Calculated properties

With r²SCAN-L, we obtain for the silver boride Ag$_{2}$B (P6$_{3}$/mmc) a cell volume V (Z = 2) of 87.22 Å³.
With DFT-PBEsol, we obtain for Cu3Au-type TiZn$_{3}$ a unit cell volume (4 atoms) of 57.00 Å³ and a volume per atom of 14.25 Å³.
With DFT-PBEsol, we obtain for Th$_{4}$N$_{2}$Bi$_{2}$SO (C222) a conventional cell volume of 453.7 Å³, a number of atoms in the cell of 20 and a volume per atom of 22.69 Å³.
With rSCAN, we obtain for gahnite (zinc aluminate) a volume of the conventional unit cell (Z = 8) of 525.2 Å³ and a volume per atom of 9.378 Å³.
Calculations on Lu16Bi15AuO48 (P1) with DFT-r2SCAN yield a conventional cell volume (Z = 1) of 1218 Å³.
Calculations on PbZn5S2Se4 (Cm) with MACE-MPA-0 (machine-learned potential) yield a cell volume of 594.7 Å³ and a number of formula units Z of 2.
With DFT-PBEsol, we obtain for beta-Y2Si2O7 (C2/m) a conventional cell volume (Z = 2) of 284.9 Å³.
With DFT-PBE, we obtain for D023-ZrGa3 (I4/mmm) a cell volume V (Z = 4) of 279.8 Å³.
Calculations on LaSc$_{2}$NC$_{2}$ (P$\bar{3}$m1) with DFT-PBEsol yield a unit cell volume of 84.24 Å³ and a number of formula units Z of 1.
Calculations on intermetallic LaPd$_{2}$Ga$_{2}$ (P4/nmm) with PET-MAD-S 1.6 (machine-learned potential) yield a conventional cell volume of 195.9 Å³ and a number of atoms in the cell of 10.
With r²SCAN+D3(BJ), we obtain for SiSSe (Ima2) a volume of the conventional unit cell of 316.0 Å³ and a number of formula units Z of 4.
Calculations on KAlPH (P6$_{3}$mc) with DFT-r2SCAN yield a volume of the unit cell of 162.2 Å³ and a number of atoms in the cell of 8.
Calculations on Zr$_{3}$TiNi$_{4}$In$_{2}$Sb$_{2}$ (C2) with DFT-HSE06 yield a unit cell volume of 441.7 Å³ and a number of formula units Z of 2.
With PET-OMat-S (machine-learned potential), we obtain for Cr$_{4}$AgZnTe$_{4}$Se$_{4}$ (Imm2) a volume of the conventional unit cell of 675.1 Å³ and a number of formula units Z of 2.
Calculations on the hafnium rhodium germanide HfRhGe (P$\bar{6}$2m) with DFT-r2SCAN yield a conventional cell volume of 147.4 Å³ and a number of formula units Z of 3.
With DFT (LDA), we obtain for zirconium disulfide (R$\bar{3}$m) a volume of the conventional unit cell (hexagonal axes, Z = 3) of 195.5 Å³ and a volume per atom of 21.72 Å³.
With r²SCAN+rVV10, we obtain for CaSn4Te5 (I4/mmm) a unit-cell volume of 641.8 Å³ and a number of formula units Z of 2.
Calculations on VSBr (Pmmn) with r²SCAN+rVV10 yield a unit cell volume of 133.7 Å³ and a number of formula units Z of 2.
With SevenNet-0 (machine-learned potential), we obtain for Rb$_{4}$HClBr$_{2}$ (P2/m) a cell volume (8 atoms) of 314.0 Å³.
Calculations on zabuyelite (Li2CO3) (C2/c) with vdW-DF3-opt2 yield a volume of the unit cell (Z = 4) of 231.8 Å³.
With DFT-r2SCAN, we obtain for the sodium cobalt hydride NaCoH$_{4}$ (P4/mmm) a volume of the unit cell (6 atoms) of 48.12 Å³ and a volume per atom of 8.020 Å³.
With DFT-PBEsol, we obtain for Sr2MgCd3In2Sn2 (C2) a cell volume V (20 atoms) of 536.3 Å³ and a volume per atom of 26.81 Å³.
Calculations on the molybdenum nickel boride MoNiB (Pnma) with DFT-r2SCAN yield a cell volume V of 122.4 Å³ and a number of formula units Z of 4.
With DFT-r2SCAN, we obtain for Hf$_{2}$GeSb$_{3}$ (P$\bar{4}$m2) a unit-cell volume of 133.7 Å³ and a number of formula units Z of 1.
With PBE0, we obtain for Ga$_{2}$SnGeS$_{6}$ (Fdd2) a unit-cell volume of 3957 Å³ and a number of formula units Z of 16.
With DFT-PBEsol, we obtain for Ag$_{2}$LaSbTe$_{3}$S (Pm) a volume of the unit cell (8 atoms) of 216.0 Å³.
Calculations on Al$_{5}$C$_{3}$As (P6$_{3}$mc) with DFT-PBEsol yield a unit cell volume of 243.1 Å³, a number of atoms in the cell of 18 and a volume per atom of 13.51 Å³.
Calculations on perovskite gadolinium scandate with revPBE+D3 yield a cell volume (Z = 4) of 249.2 Å³ and a volume per atom of 12.46 Å³.
With MACE-MPA-0 (machine-learned potential), we obtain for the strontium lead tin oxide SrPbSn$_{2}$O$_{6}$ (P4/mmm) a unit cell volume of 138.9 Å³ and a number of atoms in the cell of 10.
Calculations on the indium gallium phosphide InGaP$_{2}$ (P3m1) with DFT-PBEsol yield a cell volume V of 90.60 Å³ and a number of formula units Z of 1.
Calculations on intermetallic ThRh$_{2}$Zn (P4/mmm) with DFT-PBEsol yield a unit cell volume of 69.04 Å³ and a number of formula units Z of 1.
With vdW-DF3-opt2, we obtain for tantalum trialuminide (P6$_{3}$/mmc) a unit cell volume of 128.6 Å³ and a number of atoms in the cell of 8.